DFT results

At the PET-MAD-S 1.6 (machine-learned potential) level, ScAlN<sub>2</sub> (P3m1, trigonal) shows a conventional cell volume of 49.53 Å³, a number of atoms in the cell of 4 and a volume per atom of 12.38 Å³.

At the r2SCAN+rVV10 level, Ge3Mo2O12 (P2/m) shows a conventional cell volume (17 atoms) of 180.4 Å³ and a volume per atom of 10.61 Å³.

According to r2SCAN, RuIrTe<sub>4</sub> (P2/m, monoclinic) has a conventional cell volume of 142.6 Å³ and a number of atoms in the cell of 6.

According to r2SCAN, HfTiN<sub>2</sub> (P6<sub>3</sub>/mmc, hexagonal) has a conventional cell volume (8 atoms) of 84.24 Å³.